Computed values

With r2SCAN+rVV10, we obtain for the mercury molybdenum sulfide HgMo3S6 (P6322, No. 182) a crystal density of 4.85 g/cm^3 and a cohesive energy of 4.54 eV atom⁻¹. With r²SCAN, we obtain for Fe6CN3 (R3, No. 146) (non-spin-polarized) a crystal density of 7.59 g/cm^3, a cohesive energy of 4.61 eV atom⁻¹ and an electronic DOS g(E_F) of 1.389 per eV per atom. With r²SCAN, we obtain for rock salt scandium monoselenide (Fm-3m, No. 225) a crystal density of 5.053 g/cm^3, an average nearest-neighbor distance of 2.731 angstrom, a cell parameter a of 5.461 angstrom and a shortest interatomic distance involving Sc of 2.731 angstrom. Experiment gives it a = 5.398 Å (NaCl type, 298 K). With r2SCAN+rVV10, we obtain for the potassium sodium chloride K2NaCl3 (P-3m1, No. 164) a crystal density of 2.12 g/cm^3, an energy above the convex hull of competing phases of 17 meV per atom and a cohesive energy of 3.37 eV atom⁻¹.